DFT results

* BeCa2O3 in Imm2: r²SCAN volumetric mass density 3.298 g/cm^3, mean NN distance 1.924 Å, lattice constant a 3.545 Å, unit-cell edge length b 11.76 Å, lattice constant c 3.313 Å, mean bond length between the Ca site and its 4 nearest neighbours 2.318 Å
* AuTaWTe₅ in P-1, #2: r2SCAN+rVV10 volumetric mass density 9.52 g/cm^3, ΔE vs. competing phases 54 meV atom⁻¹, crystal binding energy relative to isolated atoms 4.30 eV/atom, Fermi-level density of states 0.39 per eV per atom
* Hf₂N₂S in Immm, #71: r2SCAN+rVV10 volumetric mass density 8.43 g/cm^3, ΔE vs. competing phases 68 meV atom⁻¹, crystal binding energy relative to isolated atoms 7.19 eV/atom
* ZrCo₂Si₂ in I4/mmm, #139: revTPSS volumetric mass density 6.71 g/cm^3, Fermi-level density of states 0.43 per eV per atom
* ε-FeSi: r²SCAN volumetric mass density 6.524 g/cm^3, mean NN distance 2.257 Å, lattice constant a 4.405 Å, minimum distance from Fe to any other atom 2.257 Å; vs experimental value: density 6.1 g/cm³, a = 4.476 Å (FeSi type (B20))
* Cu₄SnTe₄ in I4/mmm, #139: r2SCAN+rVV10 volumetric mass density 7.66 g/cm^3, ΔE vs. competing phases 124 meV atom⁻¹, crystal binding energy relative to isolated atoms 3.35 eV/atom, Fermi-level density of states 0.51 per eV per atom
* Sr₁₄Nb₆O₂₉ in P1, #1: r2SCAN+rVV10 volumetric mass density 5.21 g/cm^3, ΔE vs. competing phases 24 meV atom⁻¹, crystal binding energy relative to isolated atoms 6.27 eV/atom
* CuTiF₆ in P-1, #2: r2SCAN+U+rVV10 volumetric mass density 3.89 g/cm^3, ΔE vs. competing phases -25 meV atom⁻¹
* KHCl₂ in R-3m, #166: r2SCAN+rVV10 volumetric mass density 1.549 g/cm^3, mean NN distance 1.941 Å, lattice constant a 4.792 Å, lattice constant c 17.94 Å, minimum distance from K to any other atom 3.120 Å
* BaZnO in I4/mmm, #139: r²SCAN volumetric mass density 5.29 g/cm^3, ΔE vs. competing phases 325 meV atom⁻¹, crystal binding energy relative to isolated atoms 3.66 eV/atom, Fermi-level density of states 0.26 per eV per atom
* Cu₂SiTe₃ in Cc, #9: r2SCAN+rVV10 volumetric mass density 5.82 g/cm^3, ΔE vs. competing phases 21 meV atom⁻¹, crystal binding energy relative to isolated atoms 3.52 eV/atom; vs experimental value: Cu2SiTe3 (cubic): density 5.47 g/cm³ (possibly tetragonal)
* Ga₅Ge₃ in P6/mmm, #191: r²SCAN volumetric mass density 6.41 g/cm^3, ΔE vs. competing phases 215 meV atom⁻¹, crystal binding energy relative to isolated atoms 3.01 eV/atom, Fermi-level density of states 0.43 per eV per atom